r²SCAN+rVV10 gives Li2IrGa6As7 (space group C2) a cell volume V (32 atoms) of 655.4 Å³.
PET-OMat-S (machine-learned potential) gives LiSrSbS3 (space group P2_1/c, #14) a cell volume V (Z = 4) of 600.8 Å³.
r2SCAN predicts that ZnSnN2 (zinc tin nitride) (space group R3m, #160) has a cell volume V (hexagonal axes, Z = 3) of 163.6 Å³.
PBEsol predicts that SrCo3V4O12 (space group Im-3, #204) (remark: doubtful) has a cell volume V of 381.6 Å³ and a number of formula units Z of 2.
rev-vdW-DF2 gives Ni3Ti-type ZrPd3 a cell volume V of 256.2 Å³ and a number of atoms in the cell of 16.
r2SCAN predicts that ZrTeH2 (space group R3m, #160) has a cell volume V (hexagonal axes) of 170.8 Å³ and a number of formula units Z of 3.
r²SCAN+rVV10 gives orthorhombic YF3 (space group Pnma) a cell volume V of 189.3 Å³ and a number of formula units Z of 4.
PET-OMat-S (machine-learned potential) gives CsRbSrH4 (space group Cmcm, #63) a cell volume V (28 atoms) of 715.9 Å³.